Compound; Space group; Theory; Result; experiment
LuNiGa2; Cmcm; r2SCAN meta-GGA; "distance to the convex hull 0.0 meV atom⁻¹; energy of cohesion 4.35 eV per atom; DOS(EF) 0.33 per eV per atom; bare Sommerfeld coefficient 3.12 mJ/(mol K²); theoretical density 9.55 g cm⁻³"; -
Be2Hf; P6/mmm; r2SCAN meta-GGA; "distance to the convex hull 3 meV atom⁻¹; energy of cohesion 4.85 eV per atom; DOS(EF) 0.49 per eV per atom; bare Sommerfeld coefficient 3.48 mJ/(mol K²); theoretical density 8.33 g cm⁻³; E_form (SOC) -0.199 eV per atom"; density = 8.322 g/cm³ (X-ray density)
Ga2Co3Mn; P-3m1; r2SCAN meta-GGA; "distance to the convex hull 0.0 meV atom⁻¹; energy of cohesion 4.07 eV per atom; DOS(EF) 0.59 per eV per atom; bare Sommerfeld coefficient 8.28 mJ/(mol K²); theoretical density 8.85 g cm⁻³"; -
ZnBa2Sb; Amm2; r²SCAN+rVV10; "distance to the convex hull 135 meV atom⁻¹; energy of cohesion 3.02 eV per atom; DOS(EF) 0.46 per eV per atom; bare Sommerfeld coefficient 4.32 mJ/(mol K²); theoretical density 5.20 g cm⁻³; E_form (SOC) -0.789 eV per atom"; -
In4Au3Ca2Si2; Cmmm; r2SCAN meta-GGA; "distance to the convex hull 39 meV atom⁻¹; energy of cohesion 3.53 eV per atom; DOS(EF) 0.35 per eV per atom; bare Sommerfeld coefficient 9.0 mJ/(mol K²); theoretical density 7.87 g cm⁻³; E_form (SOC) -0.514 eV per atom"; -
Ba2AgBi2; C2/m; r²SCAN+rVV10; "distance to the convex hull 62 meV atom⁻¹; energy of cohesion 3.40 eV per atom; DOS(EF) 0.05 per eV per atom; bare Sommerfeld coefficient 0.60 mJ/(mol K²); theoretical density 7.29 g cm⁻³; E_form (SOC) -0.844 eV per atom"; -
CsAmI6; R-3m; r²SCAN+rVV10; "distance to the convex hull 160 meV atom⁻¹; energy of cohesion 2.51 eV per atom; DOS(EF) 0.58 per eV per atom; bare Sommerfeld coefficient 11.04 mJ/(mol K²); theoretical density 5.19 g cm⁻³; E_form (SOC) -1.033 eV per atom"; -
TiFeB3; Cmcm; r2SCAN meta-GGA; "distance to the convex hull 44 meV atom⁻¹; energy of cohesion 6.32 eV per atom; DOS(EF) 0.27 per eV per atom; bare Sommerfeld coefficient 3.10 mJ/(mol K²); theoretical density 5.40 g cm⁻³"; -